monoclinic RuO(PO₄) (C2/c, No. 15) (at 300 K) was studied in DFT-r2SCAN, where its frequency below which heat is carried (50%) equals 74 cm-1 and its frequency below which heat is carried (90%) equals 319 cm-1.